DFT results

| Crystal | Symmetry | Functional | Remark | Result |
|---|---|---|---|---|
| La2Ir4AsP3 | P-4m2, #115 | r2SCAN | - | density of states at the Fermi level 0.41 per eV per atom |
| olivine MgCoSiO4 | - | r²SCAN+U | - | mean on-site force constant Φii of Mg 180 N/m; mean on-site force constant Φii of Co 165 N/m; mean on-site force constant Φii of Si 730 N/m; mean on-site force constant Φii of O 288 N/m |
| N-terminated ε-TaN-structured TaN(11−21) with a CoAl(110) overlayer | - | r²SCAN+rVV10 | - | work of separation 3.02 J/m2; work of adhesion (capped at twice the metal surface energy) 3.02 J/m2; contact angle (CA) 82.5 deg; interface spacing 1.36 angstrom |
| Ca2AuN | Cmcm, #63 | LDA (VWN) | - | calculated bandgap energy 0.00 eV |
| CoNpF6 | C2/m, #12 | HSE06 | - | largest unsigned sphere-projected magnetic moment among cobalt sites 2.66 μB; largest unsigned sphere-projected magnetic moment among neptunium sites 2.59 μB |
| Mg2MnNbO6 | P1, #1 | r²SCAN+U shifted to the HSE06 gap | - | real part of the refractive index at 589 nm with the electric field 52° off the a axis 2.09; n at 589 nm along the indicatrix axis 8° from the crystallographic c axis 2.19; real part of the refractive index at 589 nm with the electric field 38° off the a axis 2.26 |
| Mg3AuAg2 | P4/mmm | AM05 | - | electronic density of states near the Fermi level (within about 0.2 eV) 0.289 states/eV per atom |
| Ba5SrAg3 | C2/m, #12 | r2SCAN | - | mean atoms-in-molecules (AIM) basin volume for Ba 45.3 Å³; mean atoms-in-molecules (AIM) basin volume for Sr 33.2 Å³; mean atoms-in-molecules (AIM) basin volume for Ag 52.9 Å³ |
| Zr3BiN | Cmcm | r2SCAN | - | C44 49.5 GPa; C55 79.0 GPa; C66 95.2 GPa |
| La2HgSb4 | P-4m2, #115 | r²SCAN+rVV10 | with most of the surface rearranged | elongation of the Wulff polyhedron 1; flatness of the Wulff construction 1; weighted surface energy γ̄ (Wulff shape) 0.80 J/m2; formation energy E_f of 5 nm NPs -0.704 eV per atom; sphericity of the Wulff shape 0.94 |
| Cmcm HfSi2(001) on P-3m1 La2O3(01-11) | - | r²SCAN+rVV10 with HSE06 band edges | this method failed a lab check: a barrier's change between two metals on one substrate | electron Schottky barrier 1.59 eV; hole Schottky barrier 3.68 eV |
| Ti4MoCo5 | P4/mmm | r2SCAN | - | interband contribution to ε2 at 3 eV 29; interband contribution to ε2 at 5 eV 9.6 |
| Ba2AsSe5 | Cm, #8 | r²SCAN+rVV10 | - | E_form -1.19 eV per atom |
| BiMg2CrO6 | Cmcm, #63 | r²SCAN+U | - | energy above the convex hull 58 meV per atom; density ρ 5.10 g/cm^3; formation energy with SOC -2.162 eV per atom |
| Ba4SbPO | I4mm | r²SCAN with spin–orbit coupling | The undoped crystal's own electrons and holes change the coefficient by 10 μV/K or more up to 10¹⁸ per cm³ at 900 K, and the second set's often at heavier doping and lower temperature too. Those values hang on the gap, and on giving electrons and holes the same relaxation time. r2SCAN usually makes a gap too narrow. HSE06 gives these bands a gap of 1.07 eV | conductivity-to-relaxation-time ratio (undoped, a direction, 600 K) 0.0013 ×10¹⁸ per Ω m s; conductivity-to-relaxation-time ratio (undoped, a direction, 900 K) 0.034 ×10¹⁸ per Ω m s; intrinsic c-axis conductivity normalised by the relaxation time τ at 600 K 0.00028 ×10¹⁸ per Ω m s; intrinsic c-axis conductivity normalised by the relaxation time τ at 900 K 0.0069 ×10¹⁸ per Ω m s |
| RbErS2(10-14) (R-3m)/BaTiO3(210) (P4mm) heterointerface | - | r²SCAN+rVV10 with HSE06 band edges | 4f levels left out | valence band offset (RbErS2 relative to BaTiO3) 0.935 eV; conduction band offset (RbErS2 relative to BaTiO3) 0.813 eV |